Simulation summary

* Ca5As4 (calcium arsenide) (space group Cmce), electrons as charge carriers: r2SCAN+SOC (remark: The undoped crystal's own electrons and holes change the coefficient by 10 μV/K or more up to 10¹⁹ per cm³ at 600 K and up to 10²⁰ at 900 K, and the second set's often at heavier doping and lower temperature too. Those values hang on the gap, and on giving electrons and holes the same relaxation time. r2SCAN usually makes a gap too narrow. HSE06 gives these bands a gap of 0.80 eV) absolute Seebeck coefficient S(T = 300 K) at doping level N = 1e+18 cm⁻³ -708 μV K⁻¹, absolute Seebeck coefficient S(T = 300 K) at doping level N = 1e+19 cm⁻³ -510 μV K⁻¹, absolute Seebeck coefficient S(T = 300 K) at doping level N = 1e+20 cm⁻³ -314 μV K⁻¹, absolute Seebeck coefficient S(T = 300 K) at doping level N = 1e+21 cm⁻³ -122 μV K⁻¹
* Zn3Te2Se (space group Cc), electrons: r2SCAN+SOC absolute Seebeck coefficient S(T = 300 K) at doping level N = 1e+18 cm⁻³ -224 μV K⁻¹, absolute Seebeck coefficient S(T = 300 K) at doping level N = 1e+19 cm⁻³ -77 μV K⁻¹, absolute Seebeck coefficient S(T = 300 K) at doping level N = 1e+20 cm⁻³ -23 μV K⁻¹
* Na2HPO4 (space group P2_1/c), electrons as charge carriers: HSE06+SOC absolute Seebeck coefficient S(T = 300 K) at doping level N = 1e+18 cm⁻³ -404 μV K⁻¹, absolute Seebeck coefficient S(T = 300 K) at doping level N = 1e+19 cm⁻³ -214 μV K⁻¹, absolute Seebeck coefficient S(T = 300 K) at doping level N = 1e+20 cm⁻³ -69 μV K⁻¹
* BaP8 (barium phosphide) (space group P-1), electrons as charge carriers: r2SCAN+SOC (remark: The undoped crystal's own electrons and holes change the coefficient by 10 μV/K or more up to 10¹⁸ per cm³ at 900 K, and the second set's often at heavier doping and lower temperature too. Those values hang on the gap, and on giving electrons and holes the same relaxation time. r2SCAN usually makes a gap too narrow. HSE06 gives these bands a gap of 1.44 eV) absolute Seebeck coefficient S(T = 300 K) at doping level N = 1e+18 cm⁻³ -522 μV K⁻¹, absolute Seebeck coefficient S(T = 300 K) at doping level N = 1e+19 cm⁻³ -327 μV K⁻¹, absolute Seebeck coefficient S(T = 300 K) at doping level N = 1e+20 cm⁻³ -155 μV K⁻¹
* KAlF4 (potassium aluminum fluoride) (space group P2_1/m), electrons as charge carriers: HSE06+SOC absolute Seebeck coefficient S(T = 300 K) at doping level N = 1e+18 cm⁻³ -420 μV K⁻¹, absolute Seebeck coefficient S(T = 300 K) at doping level N = 1e+19 cm⁻³ -228 μV K⁻¹, absolute Seebeck coefficient S(T = 300 K) at doping level N = 1e+20 cm⁻³ -76 μV K⁻¹
* hP12-WB2, electrons as charge carriers: r2SCAN+SOC (remark: The undoped crystal's own electrons and holes change the coefficient by 10 μV/K or more up to 10²¹ per cm³ at 300 K, up to 10²¹ at 600 K and up to 10²¹ at 900 K, and the second set's often at heavier doping and lower temperature too. Those values hang on the overlap, and on giving electrons and holes the same relaxation time. r2SCAN can close a real gap) absolute Seebeck coefficient S(T = 300 K) at doping level N = 1e+21 cm⁻³ -3 μV K⁻¹
* Na5Y4Si4O16F (space group I-4), electrons as charge carriers: r2SCAN+SOC absolute Seebeck coefficient S(T = 300 K) at doping level N = 1e+18 cm⁻³ -412 μV K⁻¹, absolute Seebeck coefficient S(T = 300 K) at doping level N = 1e+19 cm⁻³ -221 μV K⁻¹, absolute Seebeck coefficient S(T = 300 K) at doping level N = 1e+20 cm⁻³ -73 μV K⁻¹
* Cd2GeP4 (space group Pnma), free holes: HSE06+SOC absolute Seebeck coefficient S(T = 300 K) at doping level N = 1e+18 cm⁻³ 484 μV K⁻¹, absolute Seebeck coefficient S(T = 300 K) at doping level N = 1e+19 cm⁻³ 292 μV K⁻¹, absolute Seebeck coefficient S(T = 300 K) at doping level N = 1e+20 cm⁻³ 127 μV K⁻¹, absolute Seebeck coefficient S(T = 300 K) at doping level N = 1e+21 cm⁻³ 40 μV K⁻¹
* NbOI2 (space group C2), holes: HSE06+SOC absolute Seebeck coefficient S(T = 300 K) at doping level N = 1e+18 cm⁻³ 605 μV K⁻¹, absolute Seebeck coefficient S(T = 300 K) at doping level N = 1e+19 cm⁻³ 409 μV K⁻¹, absolute Seebeck coefficient S(T = 300 K) at doping level N = 1e+20 cm⁻³ 226 μV K⁻¹, absolute Seebeck coefficient S(T = 300 K) at doping level N = 1e+21 cm⁻³ 90 μV K⁻¹
* orthorhombic K3SbS4, free holes: r2SCAN+SOC absolute Seebeck coefficient S(T = 300 K) at doping level N = 1e+18 cm⁻³ 626 μV K⁻¹, absolute Seebeck coefficient S(T = 300 K) at doping level N = 1e+19 cm⁻³ 430 μV K⁻¹, absolute Seebeck coefficient S(T = 300 K) at doping level N = 1e+20 cm⁻³ 246 μV K⁻¹, absolute Seebeck coefficient S(T = 300 K) at doping level N = 1e+21 cm⁻³ 101 μV K⁻¹
* NaHF2 (space group I4/mcm), holes: r2SCAN+SOC absolute Seebeck coefficient S(T = 300 K) at doping level N = 1e+18 cm⁻³ 834 μV K⁻¹, absolute Seebeck coefficient S(T = 300 K) at doping level N = 1e+19 cm⁻³ 636 μV K⁻¹, absolute Seebeck coefficient S(T = 300 K) at doping level N = 1e+20 cm⁻³ 439 μV K⁻¹, absolute Seebeck coefficient S(T = 300 K) at doping level N = 1e+21 cm⁻³ 247 μV K⁻¹
* hexagonal GeSe, electrons as charge carriers: r2SCAN+SOC (remark: The undoped crystal's own electrons and holes change the coefficient by 10 μV/K or more up to 10¹⁹ per cm³ at 300 K, up to 10²⁰ at 600 K and up to 10²⁰ at 900 K, and the second set's often at heavier doping and lower temperature too. Those values hang on the gap, and on giving electrons and holes the same relaxation time. r2SCAN usually makes a gap too narrow. HSE06 gives these bands a gap of 0.21 eV) absolute Seebeck coefficient S(T = 300 K) at doping level N = 1e+18 cm⁻³ -158 μV K⁻¹, absolute Seebeck coefficient S(T = 300 K) at doping level N = 1e+19 cm⁻³ -262 μV K⁻¹, absolute Seebeck coefficient S(T = 300 K) at doping level N = 1e+20 cm⁻³ -142 μV K⁻¹, absolute Seebeck coefficient S(T = 300 K) at doping level N = 1e+21 cm⁻³ -47 μV K⁻¹